Gd5CuBi3 in P63/mcm, 155Gd Mössbauer spectrum
functional: r2SCAN+rVV10
mean IS (vs. SmPd<sub>3</sub> source): 0.49 mm/s